Simulation summary

- Cs6TaP4 [P63mc, No. 186]: r²SCAN+rVV10 electric field gradient V_zz at Ta 1.65 ×10²¹ V/m², Ta quadrupolar asymmetry parameter η_Q 0.00, Ta quadrupolar coupling magnitude 127 MHz, max. NQR freq. (Ta) 27.1 MHz
- CsSrNpBr6 [P-31c]: r²SCAN+U electric field gradient V_zz at Cs -0.92 ×10²¹ V/m², Cs quadrupolar asymmetry parameter η_Q 0.00, Cs quadrupolar coupling magnitude 0.076 MHz, max. NQR freq. (Cs) 0.016 MHz, electric field gradient V_zz at Sr 1.19 ×10²¹ V/m², Sr quadrupolar asymmetry parameter η_Q 0.00
- TaPtS5 [Cmcm, No. 63]: r²SCAN+rVV10 electric field gradient V_zz at Ta 6.74 ×10²¹ V/m², Ta quadrupolar asymmetry parameter η_Q 0.17, Ta quadrupolar coupling magnitude 517 MHz, max. NQR freq. (Ta) 110 MHz
- Nb3V2W4 [P-3m1, No. 164]: r2SCAN electric field gradient V_zz at V 0.63 ×10²¹ V/m², V quadrupolar asymmetry parameter η_Q 0.00, V quadrupolar coupling magnitude 0.794 MHz, max. NQR freq. (V) 0.170 MHz
- Fr2CoF6 [Fm-3m, No. 225]: r²SCAN+U electric field gradient V_zz at Fr 1.48 ×10²¹ V/m², Fr quadrupolar asymmetry parameter η_Q 0.00, electric field gradient V_zz at Co 14.4 ×10²¹ V/m², Co quadrupolar asymmetry parameter η_Q 0.00, Co quadrupolar coupling magnitude 147 MHz, max. NQR freq. (Co) 31.4 MHz
- Sc4CoNi [C2/c, No. 15]: r2SCAN electric field gradient V_zz at Co -2.69 ×10²¹ V/m², Co quadrupolar asymmetry parameter η_Q 0.48, Co quadrupolar coupling magnitude 27.4 MHz, max. NQR freq. (Co) 5.72 MHz, electric field gradient V_zz at Ni 3.05 ×10²¹ V/m², Ni quadrupolar asymmetry parameter η_Q 0.84
- CsSb(PO4)2 [P-3, No. 147]: r2SCAN electric field gradient V_zz at Cs 6.69 ×10²¹ V/m², Cs quadrupolar asymmetry parameter η_Q 0.00, Cs quadrupolar coupling magnitude 0.555 MHz, max. NQR freq. (Cs) 0.119 MHz, electric field gradient V_zz at Sb -0.28 ×10²¹ V/m², Sb quadrupolar asymmetry parameter η_Q 0.00
- YbMn4Al8 [I4/mmm]: r2SCAN electric field gradient V_zz at Mn -3.52 ×10²¹ V/m², Mn quadrupolar asymmetry parameter η_Q 0.43, Mn quadrupolar coupling magnitude 28.1 MHz, max. NQR freq. (Mn) 8.16 MHz
- MgSb2Se4 [C2/m, No. 12]: r²SCAN+rVV10 electric field gradient V_zz at Mg 1.01 ×10²¹ V/m², Mg quadrupolar asymmetry parameter η_Q 0.27, Mg quadrupolar coupling magnitude 4.86 MHz, max. NQR freq. (Mg) 1.44 MHz, electric field gradient V_zz at Sb -2.10 ×10²¹ V/m², Sb quadrupolar asymmetry parameter η_Q 0.35
- HfCu2Ga3 [Cmmm, No. 65]: r2SCAN electric field gradient V_zz at Hf -5.34 ×10²¹ V/m², Hf quadrupolar asymmetry parameter η_Q 0.02, Hf quadrupolar coupling magnitude 435 MHz, max. NQR freq. (Hf) 93.3 MHz, electric field gradient V_zz at Cu 2.10 ×10²¹ V/m², Cu quadrupolar asymmetry parameter η_Q 0.02
- GdAg3P2S8 [C2/c, No. 15]: r2SCAN electric field gradient V_zz at Gd 9.25 ×10²¹ V/m², Gd quadrupolar asymmetry parameter η_Q 0.68, Gd quadrupolar coupling magnitude 284 MHz, max. NQR freq. (Gd) 153 MHz, electric field gradient V_zz at P 1.35 ×10²¹ V/m², P quadrupolar asymmetry parameter η_Q 0.40
- LaIrCuGa5 [Imm2]: r2SCAN electric field gradient V_zz at La 10.3 ×10²¹ V/m², La quadrupolar asymmetry parameter η_Q 0.20, La quadrupolar coupling magnitude 51.2 MHz, max. NQR freq. (La) 10.9 MHz, electric field gradient V_zz at Cu 1.35 ×10²¹ V/m², Cu quadrupolar asymmetry parameter η_Q 0.90
- Y2Ag7Al3 [P2/m]: r2SCAN electric field gradient V_zz at Y 5.43 ×10²¹ V/m², Y quadrupolar asymmetry parameter η_Q 0.20
- Fe2Pd7Pt2 [P-1]: r2SCAN electric field gradient V_zz at Fe -1.18 ×10²¹ V/m², Fe quadrupolar asymmetry parameter η_Q 0.69
- BaCuCm2O5 [P4/mbm, No. 127]: r²SCAN+U electric field gradient V_zz at Ba -7.38 ×10²¹ V/m², Ba quadrupolar asymmetry parameter η_Q 0.00, Ba quadrupolar coupling magnitude 42.1 MHz, max. NQR freq. (Ba) 21.0 MHz, electric field gradient V_zz at Cu 0.98 ×10²¹ V/m², Cu quadrupolar asymmetry parameter η_Q 0.54
- CaYAu6 [C2/m, No. 12]: r2SCAN electric field gradient V_zz at Ca -0.27 ×10²¹ V/m², Ca quadrupolar asymmetry parameter η_Q 0.69, Ca quadrupolar coupling magnitude 0.269 MHz, max. NQR freq. (Ca) 0.055 MHz, electric field gradient V_zz at Y 0.80 ×10²¹ V/m², Y quadrupolar asymmetry parameter η_Q 0.28
- Mn2IrGe [P4/mmm, No. 123]: r2SCAN electric field gradient V_zz at Mn -4.51 ×10²¹ V/m², Mn quadrupolar asymmetry parameter η_Q 0.76, Mn quadrupolar coupling magnitude 36.0 MHz, max. NQR freq. (Mn) 9.90 MHz, electric field gradient V_zz at Ge -2.48 ×10²¹ V/m², Ge quadrupolar asymmetry parameter η_Q 0.00
- Hf2ZrSb [Cmcm, No. 63]: r2SCAN electric field gradient V_zz at Zr -9.88 ×10²¹ V/m², Zr quadrupolar asymmetry parameter η_Q 0.01, Zr quadrupolar coupling magnitude 42.0 MHz, max. NQR freq. (Zr) 12.6 MHz, electric field gradient V_zz at Sb -3.25 ×10²¹ V/m², Sb quadrupolar asymmetry parameter η_Q 0.02
- Ba6YCu3O11 [Cm, No. 8]: r2SCAN electric field gradient V_zz at Y -18.4 ×10²¹ V/m², Y quadrupolar asymmetry parameter η_Q 0.26
- Mg2Co2Sn [P4/mbm]: r2SCAN electric field gradient V_zz at Mg 1.46 ×10²¹ V/m², Mg quadrupolar asymmetry parameter η_Q 0.23, Mg quadrupolar coupling magnitude 7.02 MHz, max. NQR freq. (Mg) 2.08 MHz, electric field gradient V_zz at Co 6.33 ×10²¹ V/m², Co quadrupolar asymmetry parameter η_Q 0.40
- MgInMoO4 [Imma, No. 74]: r²SCAN+U electric field gradient V_zz at Mg -0.35 ×10²¹ V/m², Mg quadrupolar asymmetry parameter η_Q 0.22, Mg quadrupolar coupling magnitude 1.67 MHz, max. NQR freq. (Mg) 0.495 MHz, electric field gradient V_zz at In -2.69 ×10²¹ V/m², In quadrupolar asymmetry parameter η_Q 0.34
- Pt2NiIn [P4/mmm, No. 123]: r2SCAN electric field gradient V_zz at Ni 2.53 ×10²¹ V/m², Ni quadrupolar asymmetry parameter η_Q 0.00, Ni quadrupolar coupling magnitude 9.92 MHz, max. NQR freq. (Ni) 4.96 MHz, electric field gradient V_zz at In -2.59 ×10²¹ V/m², In quadrupolar asymmetry parameter η_Q 0.00
- BaBiIO6 [P312, No. 149]: r2SCAN electric field gradient V_zz at O 14.0 ×10²¹ V/m², O quadrupolar asymmetry parameter η_Q 0.26, O quadrupolar coupling magnitude 8.65 MHz, max. NQR freq. (O) 2.56 MHz
- SrPd2GeSb [P4/nmm]: r2SCAN electric field gradient V_zz at Sr 0.57 ×10²¹ V/m², Sr quadrupolar asymmetry parameter η_Q 0.00, Sr quadrupolar coupling magnitude 4.23 MHz, max. NQR freq. (Sr) 0.705 MHz, electric field gradient V_zz at Ge -7.46 ×10²¹ V/m², Ge quadrupolar asymmetry parameter η_Q 0.00
- Fr2KTaPo4 [I-42m]: r²SCAN+rVV10 electric field gradient V_zz at Ta -0.18 ×10²¹ V/m², Ta quadrupolar asymmetry parameter η_Q 0.00, Ta quadrupolar coupling magnitude 13.8 MHz, max. NQR freq. (Ta) 2.96 MHz, electric field gradient V_zz at Po 8.77 ×10²¹ V/m², Po quadrupolar asymmetry parameter η_Q 0.30
- CaCu2GeSe4 [I-42m, No. 121]: r2SCAN electric field gradient V_zz at Se 29.5 ×10²¹ V/m², Se quadrupolar asymmetry parameter η_Q 0.55
- TlAc2InO6 [P21/c, No. 14]: r2SCAN electric field gradient V_zz at Tl 3.65 ×10²¹ V/m², Tl quadrupolar asymmetry parameter η_Q 0.85, electric field gradient V_zz at In 1.97 ×10²¹ V/m², In quadrupolar asymmetry parameter η_Q 0.75, In quadrupolar coupling magnitude 36.7 MHz, max. NQR freq. (In) 5.84 MHz
- C10H6Cl4CuI2N2 [C2/m, No. 12]: r²SCAN+rVV10 electric field gradient V_zz at Cu -11.9 ×10²¹ V/m², Cu quadrupolar asymmetry parameter η_Q 0.14, Cu quadrupolar coupling magnitude 63.1 MHz, max. NQR freq. (Cu) 31.7 MHz, electric field gradient V_zz at N -5.18 ×10²¹ V/m², N quadrupolar asymmetry parameter η_Q 0.22
- Na6Mg2(CO3)4(SO4) [Fd-3]: r2SCAN electric field gradient V_zz at Na 0.98 ×10²¹ V/m², Na quadrupolar asymmetry parameter η_Q 0.52, Na quadrupolar coupling magnitude 2.45 MHz, max. NQR freq. (Na) 1.28 MHz, electric field gradient V_zz at Mg 0.33 ×10²¹ V/m², Mg quadrupolar asymmetry parameter η_Q 0.00
- K2NaInH6 [Fm-3m, No. 225]: r2SCAN electric field gradient V_zz at K 0.00 ×10²¹ V/m², electric field gradient V_zz at Na 0.00 ×10²¹ V/m², electric field gradient V_zz at In 0.00 ×10²¹ V/m², electric field gradient V_zz at H 0.50 ×10²¹ V/m², H quadrupolar asymmetry parameter η_Q 0.00, H quadrupolar coupling magnitude 0.035 MHz
- PaCu4Al2 [I4/mmm]: r2SCAN electric field gradient V_zz at Cu 1.35 ×10²¹ V/m², Cu quadrupolar asymmetry parameter η_Q 0.07, Cu quadrupolar coupling magnitude 7.17 MHz, max. NQR freq. (Cu) 3.59 MHz, electric field gradient V_zz at Al 0.00 ×10²¹ V/m²
- K2Sr(SeO4)2 [R-3m, No. 166]: r2SCAN electric field gradient V_zz at K -1.29 ×10²¹ V/m², K quadrupolar asymmetry parameter η_Q 0.00, K quadrupolar coupling magnitude 1.88 MHz, max. NQR freq. (K) 0.938 MHz, electric field gradient V_zz at Sr -9.08 ×10²¹ V/m², Sr quadrupolar asymmetry parameter η_Q 0.00